First-principles data

1. Al7Se10 in R32: a learned potential, harmonic, on a structure that the potential relaxed and DFT didn't lowest Γ-point optical phonon frequency from a machine-learned potential (negative if imaginary) 46 1/cm, highest Γ-point phonon frequency without LO-TO splitting (machine-learning potential) 455 1/cm, lowest phonon frequency at cell-doubling wavevectors from a machine-learning potential (negative if imaginary) 32 1/cm, MLIP minimum phonon frequency ω$_{min}$ (negative if imaginary, otherwise 0) 0 1/cm, maximum phonon frequency (machine-learning potential) 456 1/cm, average vibrational frequency calculated with a machine-learned force field 216 1/cm
2. F12 Sb3 Y1 in Cm: PET-MAD, harmonic (on a structure that the potential relaxed and DFT didn't) lowest Γ-point optical phonon frequency from a machine-learned potential (negative if imaginary) 60 1/cm, highest Γ-point phonon frequency without LO-TO splitting (machine-learning potential) 578 1/cm, lowest phonon frequency at cell-doubling wavevectors from a machine-learning potential (negative if imaginary) 35 1/cm, MLIP minimum phonon frequency ω$_{min}$ (negative if imaginary, otherwise 0) 0 1/cm, maximum phonon frequency (machine-learning potential) 601 1/cm, average vibrational frequency calculated with a machine-learned force field 244 1/cm
3. La2 O10 Sr7 in R-3m: PET-MAD, harmonic (on a structure that the potential relaxed and DFT didn't) lowest Γ-point optical phonon frequency from a machine-learned potential (negative if imaginary) 36 1/cm, highest Γ-point phonon frequency without LO-TO splitting (machine-learning potential) 487 1/cm, lowest phonon frequency at cell-doubling wavevectors from a machine-learning potential (negative if imaginary) 19 1/cm, MLIP minimum phonon frequency ω$_{min}$ (negative if imaginary, otherwise 0) 0 1/cm, maximum phonon frequency (machine-learning potential) 550 1/cm, average vibrational frequency calculated with a machine-learned force field 224 1/cm
4. Cu1 Sb2 Y1 in P4/nmm, element: Sb: a learned potential, harmonic, on a structure that the potential relaxed and DFT didn't lowest Γ-point optical phonon frequency from a machine-learned potential (negative if imaginary) 49 1/cm, highest Γ-point phonon frequency without LO-TO splitting (machine-learning potential) 185 1/cm, lowest phonon frequency at cell-doubling wavevectors from a machine-learning potential (negative if imaginary) 32 1/cm, MLIP minimum phonon frequency ω$_{min}$ (negative if imaginary, otherwise 0) 0 1/cm, maximum phonon frequency (machine-learning potential) 191 1/cm, average vibrational frequency calculated with a machine-learned force field 124 1/cm
5. HfH in P42/mmc, element: H: a learned potential, harmonic, on a structure that the potential relaxed and DFT didn't lowest Γ-point optical phonon frequency from a machine-learned potential (negative if imaginary) 113 1/cm, highest Γ-point phonon frequency without LO-TO splitting (machine-learning potential) 1388 1/cm, lowest phonon frequency at cell-doubling wavevectors from a machine-learning potential (negative if imaginary) 60 1/cm, MLIP minimum phonon frequency ω$_{min}$ (negative if imaginary, otherwise 0) 0 1/cm, maximum phonon frequency (machine-learning potential) 1399 1/cm, average vibrational frequency calculated with a machine-learned force field 711 1/cm
6. MoTc in Pm-3m: a learned potential, harmonic, on a structure that the potential relaxed and DFT didn't lowest Γ-point optical phonon frequency from a machine-learned potential (negative if imaginary) -65 1/cm, highest Γ-point phonon frequency without LO-TO splitting (machine-learning potential) -65 1/cm, lowest phonon frequency at cell-doubling wavevectors from a machine-learning potential (negative if imaginary) 103 1/cm, MLIP minimum phonon frequency ω$_{min}$ (negative if imaginary, otherwise 0) -65 1/cm, maximum phonon frequency (machine-learning potential) 249 1/cm
7. Ba1 Li6 Zn2 in P-3m1, element: Ba: PET-OMat, harmonic (on a structure that the potential relaxed and DFT didn't) lowest Γ-point optical phonon frequency from a machine-learned potential (negative if imaginary) 34 1/cm, highest Γ-point phonon frequency without LO-TO splitting (machine-learning potential) 375 1/cm, lowest phonon frequency at cell-doubling wavevectors from a machine-learning potential (negative if imaginary) -14 1/cm, MLIP minimum phonon frequency ω$_{min}$ (negative if imaginary, otherwise 0) -39 1/cm, maximum phonon frequency (machine-learning potential) 386 1/cm
8. Ca1 Ge2 Hg6 in P4/mmm, element: Ca: PET-MAD, harmonic, on a structure that the potential relaxed and DFT didn't lowest Γ-point optical phonon frequency from a machine-learned potential (negative if imaginary) -23 1/cm, highest Γ-point phonon frequency without LO-TO splitting (machine-learning potential) 222 1/cm, lowest phonon frequency at cell-doubling wavevectors from a machine-learning potential (negative if imaginary) -45 1/cm, MLIP minimum phonon frequency ω$_{min}$ (negative if imaginary, otherwise 0) -45 1/cm, maximum phonon frequency (machine-learning potential) 234 1/cm
9. Mg1 Pd2 Si1 in Fm-3m: a learned potential, harmonic, on a structure that the potential relaxed and DFT didn't lowest Γ-point optical phonon frequency from a machine-learned potential (negative if imaginary) 112 1/cm, highest Γ-point phonon frequency without LO-TO splitting (machine-learning potential) 306 1/cm, lowest phonon frequency at cell-doubling wavevectors from a machine-learning potential (negative if imaginary) 25 1/cm, MLIP minimum phonon frequency ω$_{min}$ (negative if imaginary, otherwise 0) 0 1/cm, maximum phonon frequency (machine-learning potential) 330 1/cm, average vibrational frequency calculated with a machine-learned force field 172 1/cm
10. B1 F4 Na1 in I4$_1$/a: a learned potential, harmonic, on a structure that the potential relaxed and DFT didn't lowest Γ-point optical phonon frequency from a machine-learned potential (negative if imaginary) 102 1/cm, highest Γ-point phonon frequency without LO-TO splitting (machine-learning potential) 1133 1/cm, lowest phonon frequency at cell-doubling wavevectors from a machine-learning potential (negative if imaginary) 36 1/cm, MLIP minimum phonon frequency ω$_{min}$ (negative if imaginary, otherwise 0) 0 1/cm, maximum phonon frequency (machine-learning potential) 1203 1/cm, average vibrational frequency calculated with a machine-learned force field 424 1/cm
11. Na3 O4 V1 in I-42m: a learned potential, harmonic, on a structure that the potential relaxed and DFT didn't lowest Γ-point optical phonon frequency from a machine-learned potential (negative if imaginary) -82 1/cm, highest Γ-point phonon frequency without LO-TO splitting (machine-learning potential) 822 1/cm, lowest phonon frequency at cell-doubling wavevectors from a machine-learning potential (negative if imaginary) -105 1/cm, MLIP minimum phonon frequency ω$_{min}$ (negative if imaginary, otherwise 0) -105 1/cm, maximum phonon frequency (machine-learning potential) 905 1/cm
12. Rh3Sn in Pm-3m: PET-MAD, harmonic, on a structure that the potential relaxed and DFT didn't lowest Γ-point optical phonon frequency from a machine-learned potential (negative if imaginary) 134 1/cm, highest Γ-point phonon frequency without LO-TO splitting (machine-learning potential) 226 1/cm, lowest phonon frequency at cell-doubling wavevectors from a machine-learning potential (negative if imaginary) 67 1/cm, MLIP minimum phonon frequency ω$_{min}$ (negative if imaginary, otherwise 0) 0 1/cm, maximum phonon frequency (machine-learning potential) 244 1/cm, average vibrational frequency calculated with a machine-learned force field 145 1/cm
13. As1 Be1 Na1 Ni2 in I4/mmm: PET-OMat, harmonic (on a structure that the potential relaxed and DFT didn't) lowest Γ-point optical phonon frequency from a machine-learned potential (negative if imaginary) 93 1/cm, highest Γ-point phonon frequency without LO-TO splitting (machine-learning potential) 462 1/cm, lowest phonon frequency at cell-doubling wavevectors from a machine-learning potential (negative if imaginary) 31 1/cm, MLIP minimum phonon frequency ω$_{min}$ (negative if imaginary, otherwise 0) 0 1/cm, maximum phonon frequency (machine-learning potential) 462 1/cm, average vibrational frequency calculated with a machine-learned force field 228 1/cm
14. Mg1 Zn1 in Pm-3m: a learned potential, harmonic, on a structure that the potential relaxed and DFT didn't lowest Γ-point optical phonon frequency from a machine-learned potential (negative if imaginary) 204 1/cm, highest Γ-point phonon frequency without LO-TO splitting (machine-learning potential) 204 1/cm, lowest phonon frequency at cell-doubling wavevectors from a machine-learning potential (negative if imaginary) -17 1/cm, MLIP minimum phonon frequency ω$_{min}$ (negative if imaginary, otherwise 0) -17 1/cm, maximum phonon frequency (machine-learning potential) 249 1/cm